Calculated properties

AcAlO3 (Pm-3m)
functional: rev-vdW-DF2
volume of the unit cell (Z = 1): 57.80 Å³